DFT results

With r²SCAN, we obtain for SrIrAl$_{11}$ in C2/m a number of electrons in occupied 5d states per Ir atom of 8.2, an E$_F$-referenced center of mass of the occupied Ir 5d partial DOS of -3.77 eV, a number of electrons in occupied 3p states per Al atom of 2.2 and an E$_F$-referenced center of mass of the occupied Al 3p partial DOS of -4.25 eV. Calculations on BiSnSe in Cm with r2SCAN+rVV10 yield a ΔE$_f$ of -0.25 eV per atom. With r²SCAN, we obtain for Ca$_8$Rh$_3$Pt$_2$ in Cmmm a DOS at the Fermi level of 0.60 per eV per atom. Calculations on Rb$_2$AgSbO$_4$ in P4/mmm with HSE yield a theoretical smallest valence-to-conduction band separation at the same k-point of 1.94 eV and a theoretical E$_g$ (with SOC) of 1.27 eV. Calculations on PoSe$_2$ in Pbca with HSE06+D3 yield a theoretical E$_{gap}$ of 1.30 eV. Calculations on V$_3$CP in Cmcm with r²SCAN yield a V$_{zz}$(C) of -0.94 ×10²¹ V/m², an electric field gradient asymmetry η at the carbon nucleus of 0.24, a V$_{zz}$(P) of -1.58 ×10²¹ V/m² and an electric field gradient asymmetry η at the phosphorus nucleus of 0.24. With r2SCAN+rVV10, we obtain for C$_3$H$_{16}$N$_6$O$_2$S$_3$ in C2/c a 44 component of the elastic stiffness tensor in Voigt notation of 5.6 GPa, a 55 component of the elastic stiffness tensor in Voigt notation of 9.5 GPa, a 66 component of the elastic stiffness tensor in Voigt notation of 11.6 GPa, a 15 component of the elastic stiffness tensor in Voigt notation of 9.5 GPa, a 25 component of the elastic stiffness tensor in Voigt notation of -0.1 GPa and a 35 component of the elastic stiffness tensor in Voigt notation of -0.2 GPa. Calculations on CrGa in Pm$\bar{3}$m with r2SCAN-L yield a DOS near E$_F$ (about ±0.4 eV) of 0.520 states/eV per atom and a largest atomic spin magnetic moment of 3.355 μB. Calculations on Pt$_5$CuZn$_6$ in Cmmm with r²SCAN yield an imaginary part of the dielectric constant due to interband transitions at 3 eV of 9.2 and an imaginary part of the dielectric constant due to interband transitions at 5 eV of 6.7. With r2SCAN+rVV10 with HSE06 band edges, we obtain for R$\bar{3}$m SnSb$_2$Te$_4$ (0001) covered by P6$_3$mc CdS (11$\bar{2}$0) a ΔE$_v$ (CdS relative to SnSb$_2$Te$_4$) of -1.63 eV and a ΔE$_c$ (CdS relative to SnSb$_2$Te$_4$) of 0.34 eV. Calculations on CaNbRh$_2$ in P4/mmm with r²SCAN yield a worst-axis resistivity scaling figure of merit ρ$_0$ × λ of 15.6 ×10⁻¹⁶ Ω m². With r²SCAN, we obtain for YAgF$_4$ in Cmmm an effective electron mass in the c direction of 0.60 m0, a m$_e$*[100] of 0.62 m0 and an electron m* (∥ b) of 0.66 m0. With HSE, we obtain for the (10-10) surface of CaAg2In in P63/mmc (8.2 Å film) a theoretical E$_{gap}$ of 0.00 eV. Calculations on FePd$_2$PtNi$_4$ in P2/m with MACE-MPA-0 (machine-learned potential) yield a bulk modulus B$_0$ of 196 GPa. Calculations on SrPt$_2$AlSn in P2$_1$/m with r²SCAN yield a Drude plasma energy ħΩ_p of 4.60 eV, an RMS Fermi velocity of 5.50 ×10⁵ m/s, a ρλ of 13.4 ×10⁻¹⁶ Ω m², a lowest plasma frequency ω$_p$ of 3.76 eV, an ω$_p$,max of 5.10 eV and a best-axis ρλ of 10.8 ×10⁻¹⁶ Ω m². Calculations on interstitial H in CuPt2S4 in P2/m with DD-RSH-CAM yield a (+/0) charge transition level above the VBM of 0.84 eV and a (+/0) charge transition level below the CBM of 0.01 eV. Calculations on Ba$_4$AsPCl$_2$ in P2/m with r2SCAN+rVV10 shifted to the HSE06 gap yield a theoretical absorption threshold measured from the band-gap energy of 0.05 eV, a photon energy hν at the 10 per micron onset of direct absorption of 2.46 eV, a direct absorption coefficient at 589 nm of 7.6 per μm and a η$_{max}$ of an ideal 0.5 μm thick solar cell (direct transitions only) of 27.1 %. With r2SCAN+rVV10, we obtain for Ba4PdP2 in I-42d a bulk modulus B$_0$ of 34 GPa. With optB88-vdW, we obtain for TiNb$_2$Si$_5$Ge in C2 (remark: doubtful: it includes the strain energy of another functional's geometry) an energy of mixing ΔE$_{mix}$ (reference states: TiNb$_2$Ge$_6$ and TiNb$_2$Si$_6$, both in space group C222) of 11.98 meV per atom. With r2SCAN + spin-orbit coupling, we obtain for Bi$_6$Ti$_3$MoO$_{18}$ in P1 a valence-band spin-splitting energy of 9 meV, a conduction band spin-splitting energy of 40 meV and a linear spin-splitting coefficient of the conduction band of 0.14 eV Å. Calculations on Zr$_4$MnBi in Pnma with r²SCAN yield a net magnetic moment μ of 0.00 μB/atom. With r²SCAN, we obtain for V$_2$CoPtH in P4/mmm a DOS at the Fermi level of 0.46 per eV per atom. Calculations on the RhSiTe (0 1 0) surface in P2$_1$/c (Si termination above Te) with r²SCAN yield an E$_{surf}$ of 1.20 J m-2. With r²SCAN, we obtain for SrMgIrZn in R3m an imaginary part of the dielectric constant due to interband transitions at 3 eV of 6.5 and an imaginary part of the dielectric constant due to interband transitions at 5 eV of 2.8. Experimentally, unstrained SiC (cubic, F-43m) has a smallest direct gap of 6.0 eV (300 K). Calculations on 33R-SiC (under biaxial strain of +1.5% in the (0001) plane) with HSE yield a theoretical minimum vertical band gap of 4.092 eV. Calculations on P63/mmc Ru(0001) on R-3c NaNO3(0001), fit 2 with r2SCAN+rVV10 (remark: this method failed a lab check: work of separation) yield a work of interfacial separation of 0.905 J m-2. With HSE12s, we obtain for Co$_3$AgAl$_4$ in P4/mmm (at p = 1.5 GPa) (remark: doubtful: the k-mesh, or the interpolation on it, may be too coarse) a DOS near E$_F$ (about ±0.2 eV) of 0.236 states/eV per atom. With r²SCAN, we obtain for Nb2FeB2 in Cmmm a DOS at the Fermi level of 0.32 per eV per atom. Calculations on SmCuS2 in P21/c with r²SCAN (remark: 4f levels left out) yield a convex hull distance ΔE$_{hull}$ of 0.0 meV per atom and a density of 5.97 g/cm³. With r2SCAN+rVV10 and HSE06, we obtain for C7H8MnO7 in P3221 a frequency of the strongest IR mode of 2850 cm^-1, an intensity of the strongest IR band of 6855 km/mol, a total IR intensity of 19669 km/mol and a maximum polar-mode LO frequency ω$_{LO}$ of 3806 cm^-1. With HSE, we obtain for Cs$_2$AlH$_4$F in P4/mmm a theoretical minimum vertical band gap of 3.468 eV and a median photon energy hν for optical transitions of 10.44 eV. With HSE, we obtain for the (01-12) surface of calcite-type FeBO3 in R-3c (ending in half a plane of BO over O, from the bulk band edges) a surface IP of 9.06 eV.